We ran DFT-r2SCAN on Hg2SnSiP4 in I-4 and found that its largest ω_LO among the polar modes is 463 cm-1.
When apatite-type Ba₅Mn₃O₁₂F is calculated with r2SCAN+U and HSE06, the largest ω_LO among the polar modes is 853 cm-1.